Task: estimate the r²SCAN result for Ti4RuBi2 (space group I4/mcm).
Answer: bandgap calculated with spin–orbit coupling (SOC) 0.00 eV

Q: What does r2SCAN+rVV10 give for BiYSr (space group I4/mmm, No. 139)?
A: The bandgap calculated with spin–orbit coupling (SOC) is 0.00 eV.

Q: What does r2SCAN+rVV10 give for copper indium ditelluride (space group R3m, No. 160)?
A: The bandgap calculated with spin–orbit coupling (SOC) is 0.00 eV.
In experiments on CuInTe2 (chalcopyrite, I-42d), the band gap is 0.95 eV (298 K).

Q: What does HSE give for Sn2Cd2BaNa2 (space group R-3m, No. 166)?
A: The bandgap calculated with spin–orbit coupling (SOC) is 0.00 eV.

Q: What does r2SCAN+U give for Ca3CmTi4O12 (space group Pm, No. 6)?
A: The bandgap calculated with spin–orbit coupling (SOC) is 0.00 eV.

Task: estimate the r²SCAN result for ordered RhSn0.75Si0.25 (space group Pm, No. 6).
Answer: bandgap calculated with spin–orbit coupling (SOC) 0.00 eV

Q: What does r²SCAN give for PtPd3Te (space group C2/m, No. 12)?
A: The bandgap calculated with spin–orbit coupling (SOC) is 0.00 eV.

Task: estimate the HSE result for AlTa4S8 (space group P63/mmc).
Answer: bandgap calculated with spin–orbit coupling (SOC) 0.00 eV

Task: estimate the r²SCAN result for EuBa2PoO6 (space group C2/m, No. 12).
Answer: bandgap calculated with spin–orbit coupling (SOC) 0.00 eV

Q: What does r2SCANh give for ordered CuGa0.0625Al0.9375SeS (space group C2, No. 5)?
A: The bandgap calculated with spin–orbit coupling (SOC) is 2.49 eV, the mass per unit volume is 4.25 g cm⁻³ and the energy relative to competing phases is 12 meV/atom.

Q: What does r2SCAN+rVV10 give for In6SnBi4 (space group P-6m2)?
A: The bandgap calculated with spin–orbit coupling (SOC) is 0.00 eV.

Q: What does r²SCAN give for IrMg2 (space group I4/mmm, No. 139)?
A: The bandgap calculated with spin–orbit coupling (SOC) is 0.00 eV.

Q: What does HSE give for a random solid solution of Y1.8Sc0.2Si2O7 (space group C2/m, No. 12)?
A: The bandgap calculated with spin–orbit coupling (SOC) is 6.61 eV and the calculated bandgap bowing coefficient b is 0.06 eV.

Task: estimate the HSE result for Mo11CrLa12N36 (space group P1, No. 1).
Answer: bandgap calculated with spin–orbit coupling (SOC) 2.83 eV

Task: estimate the HSE result for TaSc5N6 (space group C2/m, No. 12).
Answer: bandgap calculated with spin–orbit coupling (SOC) 0.00 eV

Q: What does HSE give for YAuPb (space group F-43m)?
A: The bandgap calculated with spin–orbit coupling (SOC) is 0.00 eV.

Task: estimate the r2SCAN+rVV10 result for U2ScRb2S6 (space group C2/m, No. 12).
Answer: bandgap calculated with spin–orbit coupling (SOC) 0.00 eV

Task: estimate the r2SCAN+rVV10 result for RhY4Te3 (space group P2/c, No. 13).
Answer: bandgap calculated with spin–orbit coupling (SOC) 0.00 eV

Q: What does HSE give for Ac4BCl5 (space group Immm, No. 71)?
A: The bandgap calculated with spin–orbit coupling (SOC) is 0.00 eV.

Task: estimate the r2SCAN+rVV10 result for DyNd3Tl4S8 (space group R-3m, No. 166) (remark: 4f levels left out).
Answer: bandgap calculated with spin–orbit coupling (SOC) 1.64 eV

Task: estimate the r²SCAN result for BaMg2Sn2 (space group P4/nmm).
Answer: bandgap calculated with spin–orbit coupling (SOC) 0.00 eV

Q: What does r²SCAN give for Ir2YCaGe4 (space group Immm, No. 71)?
A: The bandgap calculated with spin–orbit coupling (SOC) is 0.00 eV.

Q: What does r²SCAN give for CuPtSnS4 (space group Imma)?
A: The bandgap calculated with spin–orbit coupling (SOC) is 0.00 eV.

Task: estimate the r²SCAN result for SrNiIrP2 (space group I-4m2).
Answer: bandgap calculated with spin–orbit coupling (SOC) 0.00 eV